Calculated properties

crystal & space group & functional & result \\
\hline
orthorhombic Ru$_{2}$Si$_{3}$ & #60 & vdW-DF2 & cell volume V (40 atoms) 600.4 Å³ \\
tetragonal KNaLiVTe$_{4}$ & #82 & DFT (r2SCAN) & cell volume V 553.4 Å³; number of atoms in the cell 16 \\
LaRhTe & P3m1 & DFT (r2SCAN) & cell volume V 73.86 Å³; number of formula units Z 1 \\
cubic Co$_{3}$Pt$_{3}$C & #227 & DFT (PBE) & cell volume V (Z = 16) 1400 Å³; volume per atom 12.50 Å³ \\